Calculated properties

| Crystal | Symmetry | Functional | Result |
|---|---|---|---|
| yttrium chromium ruthenium oxide (Y2CrRuO7) | Imma | r²SCAN+U | average atomic basin volume of yttrium from Bader analysis 12.1 Å^3; average atomic basin volume of chromium from Bader analysis 7.7 Å^3; average atomic basin volume of ruthenium from Bader analysis 10.1 Å^3; average atomic basin volume of oxygen from Bader analysis 12.3 Å^3 |
| calcium pyrovanadate (Ca2V2O7) | P-1 | r2SCAN | average atomic basin volume of calcium from Bader analysis 12.0 Å^3; average atomic basin volume of vanadium from Bader analysis 7.2 Å^3; average atomic basin volume of oxygen from Bader analysis 15.2 Å^3 |
| Rb2MgGeTe4 | I-42m | r²SCAN+rVV10 | average atomic basin volume of rubidium from Bader analysis 27.1 Å^3; average atomic basin volume of magnesium from Bader analysis 7.8 Å^3; average atomic basin volume of germanium from Bader analysis 19.9 Å^3; average atomic basin volume of tellurium from Bader analysis 48.8 Å^3 |
| Ba2Au2Bi3 intermetallic | C2/m | r²SCAN+rVV10 | average atomic basin volume of barium from Bader analysis 27.7 Å^3; average atomic basin volume of gold from Bader analysis 29.5 Å^3; average atomic basin volume of bismuth from Bader analysis 33.1 Å^3 |
| Ca2AlRhO5 | Cmc21 | r2SCAN | average atomic basin volume of calcium from Bader analysis 11.2 Å^3; average atomic basin volume of aluminum from Bader analysis 3.4 Å^3; average atomic basin volume of rhodium from Bader analysis 12.4 Å^3; average atomic basin volume of oxygen from Bader analysis 12.8 Å^3 |
| rubidium thallium protactinium iodide (Rb2TlPaI8) | P-1 | r²SCAN+rVV10 | average atomic basin volume of rubidium from Bader analysis 29.6 Å^3; average atomic basin volume of thallium from Bader analysis 35.8 Å^3; average atomic basin volume of protactinium from Bader analysis 20.9 Å^3; average atomic basin volume of iodine from Bader analysis 52.5 Å^3 |
| thallium sulfide (Tl4S3) | P21/c | r²SCAN+rVV10 | average atomic basin volume of thallium from Bader analysis 27.4 Å^3; average atomic basin volume of sulfur from Bader analysis 28.1 Å^3 |
| KC6HO4Cl2·2H2O | P21/c | r²SCAN+rVV10 | average atomic basin volume of potassium from Bader analysis 19.8 Å^3; average atomic basin volume of hydrogen from Bader analysis 1.8 Å^3; average atomic basin volume of carbon from Bader analysis 7.0 Å^3; average atomic basin volume of oxygen from Bader analysis 16.9 Å^3; average atomic basin volume of chlorine from Bader analysis 27.1 Å^3 |
| barium cobalt tungsten oxide (BaCoWO6) | C2 | r²SCAN+U | average atomic basin volume of barium from Bader analysis 25.4 Å^3; average atomic basin volume of cobalt from Bader analysis 6.8 Å^3; average atomic basin volume of tungsten from Bader analysis 8.7 Å^3; average atomic basin volume of oxygen from Bader analysis 14.6 Å^3 |
| C9H6Cu3O9 | P21/m | r²SCAN+rVV10 | average atomic basin volume of copper from Bader analysis 10.4 Å^3; average atomic basin volume of hydrogen from Bader analysis 4.6 Å^3; average atomic basin volume of carbon from Bader analysis 8.1 Å^3; average atomic basin volume of oxygen from Bader analysis 14.5 Å^3 |
| CsRb2ScI6 | R3 | r²SCAN+rVV10 | average atomic basin volume of cesium from Bader analysis 39.8 Å^3; average atomic basin volume of rubidium from Bader analysis 31.0 Å^3; average atomic basin volume of scandium from Bader analysis 11.5 Å^3; average atomic basin volume of iodine from Bader analysis 56.7 Å^3 |
| rubidium magnesium uranium telluride (Rb2MgU2Te6) | C2/m | r²SCAN+rVV10 | average atomic basin volume of rubidium from Bader analysis 30.6 Å^3; average atomic basin volume of magnesium from Bader analysis 7.2 Å^3; average atomic basin volume of uranium from Bader analysis 22.8 Å^3; average atomic basin volume of tellurium from Bader analysis 49.7 Å^3 |
| BaInGeF | P4/nmm | r²SCAN+rVV10 | average atomic basin volume of barium from Bader analysis 25.4 Å^3; average atomic basin volume of indium from Bader analysis 23.5 Å^3; average atomic basin volume of germanium from Bader analysis 30.8 Å^3; average atomic basin volume of fluorine from Bader analysis 14.9 Å^3 |
| KYSiS4 | P21 | r2SCAN | average atomic basin volume of potassium from Bader analysis 22.2 Å^3; average atomic basin volume of yttrium from Bader analysis 14.7 Å^3; average atomic basin volume of silicon from Bader analysis 5.3 Å^3; average atomic basin volume of sulfur from Bader analysis 32.8 Å^3 |
| NaCaPuF6 | P3 | r²SCAN+U | average atomic basin volume of sodium from Bader analysis 8.5 Å^3; average atomic basin volume of calcium from Bader analysis 11.2 Å^3; average atomic basin volume of plutonium from Bader analysis 16.5 Å^3; average atomic basin volume of fluorine from Bader analysis 13.4 Å^3 |
| Cs4HgP2S8 | P-1 | r²SCAN+rVV10 | average atomic basin volume of cesium from Bader analysis 37.3 Å^3; average atomic basin volume of mercury from Bader analysis 26.9 Å^3; average atomic basin volume of phosphorus from Bader analysis 10.2 Å^3; average atomic basin volume of sulfur from Bader analysis 32.7 Å^3 |